DFT results

[r²SCAN] Be2Cd2SeTe3 (P3m1): unit cell volume (8 atoms) = 217.8 Å³, volume per atom = 27.23 Å³
[PBEsol] zinc-blende mercury telluride: volume of the unit cell (8 atoms) = 278.2 Å³, volume per atom = 34.78 Å³
[GFN1-xTB (tight binding)] c-titanium disulfide: unit cell volume = 900.6 Å³, number of atoms in the cell = 48, volume per atom = 18.76 Å³
[PET-OMat-S+D3(BJ) (machine-learned potential)] 4H-tin disulfide: unit cell volume = 136.0 Å³, number of atoms in the cell = 6
[r2SCAN+SOC] Ag5Cu (P-3m1): volume of the unit cell = 98.25 Å³, number of formula units Z = 1
[LDA] CdMoO8WZn (P2): conventional cell volume = 135.2 Å³, number of atoms in the cell = 12
[rev-vdW-DF2] S8SnVW2 (P3m1): volume of the unit cell = 228.5 Å³, number of formula units Z = 1
[LDA] rock-salt gallium nitride (Fm-3m): cell volume V = 74.28 Å³, number of atoms in the cell = 8
[SevenNet-l3i5+D3(BJ) (machine-learned potential)] K2S3 (potassium trisulfide) (Cmc2_1): cell volume = 524.8 Å³, number of atoms in the cell = 20
[PET-MAD-S 1.6 (machine-learned potential)] Sc2RhZn (P4/mmm): unit-cell volume = 70.19 Å³, number of atoms in the cell = 4, volume per atom = 17.55 Å³
[PBE] LuCo3B2 (P6/mmm): unit cell volume = 63.61 Å³, number of formula units Z = 1, volume per atom = 10.60 Å³
[MACE-MPA-0+D3(BJ) (machine-learned potential)] MoSi6W2 (C222): unit cell volume = 235.9 Å³, number of formula units Z = 2, volume per atom = 13.10 Å³
[AM05] PtTa4 (R-3m): unit cell volume (hexagonal axes) = 254.3 Å³, number of formula units Z = 3, volume per atom = 16.95 Å³
[revPBE+D3(BJ)] Ca4SO3 (Pm-3m): unit cell volume (8 atoms) = 129.3 Å³, volume per atom = 16.16 Å³
[rev-vdW-DF2] InBN2 (P-6m2): unit-cell volume = 60.95 Å³, number of atoms in the cell = 4
[r²SCAN] O10Os2Pr3 (C2/m): cell volume = 387.9 Å³, number of formula units Z = 2
[TPSSh] YSc4InN6 (P3m1): cell volume V (12 atoms) = 145.8 Å³
[HSE06] Gd4PtHg2Ga (Pmmm): unit cell volume (8 atoms) = 197.3 Å³, volume per atom = 24.66 Å³
[r²SCAN] Zr4N3 (R-3m): unit-cell volume (hexagonal axes) = 291.6 Å³, number of formula units Z = 3
[PBE] rutile vanadium dioxide: cell volume V = 59.64 Å³, number of formula units Z = 2
[SevenNet-0+D3(BJ) (machine-learned potential)] AgGeLa3S7 (P6_3): cell volume (Z = 2) = 539.3 Å³
[LDA] NbAs (niobium arsenide) (I4_1md): unit-cell volume (Z = 4) = 136.6 Å³
[MACE-MPA-0 (machine-learned potential)] NaNbS2 (P-6m2): unit-cell volume = 73.99 Å³, number of atoms in the cell = 4, volume per atom = 18.50 Å³
[PET-OMat-S (machine-learned potential)] HfRu8Sc3 (R3m): cell volume (hexagonal axes) = 589.6 Å³, number of formula units Z = 3
[PET-MAD-S 1.6+D3(BJ) (machine-learned potential)] In4TeSe2S (P2/m): volume of the conventional unit cell = 481.5 Å³, number of atoms in the cell = 16, volume per atom = 30.09 Å³
[PBEsol] MoN4Ta3 (P-6m2): volume of the unit cell (Z = 1) = 83.58 Å³
[r²SCAN] O8SiTiZr2 (Pm): cell volume = 144.4 Å³, number of formula units Z = 1, volume per atom = 12.04 Å³
[PBEsol] Cd13Cs (Fm-3c): cell volume V (Z = 8) = 2619 Å³
[PBEsol] TaMoRuCo2Rh3 (Pm): volume of the conventional unit cell = 105.7 Å³, number of atoms in the cell = 8
[HSE12] HfNbP (P-62m): unit cell volume = 148.8 Å³, number of formula units Z = 3
[PBEsol] Al2FeIr2PdTi2 (P-4m2): volume of the unit cell (8 atoms) = 109.7 Å³
[PBEsol] GaAlNP (Cc): volume of the unit cell = 238.7 Å³, number of atoms in the cell = 16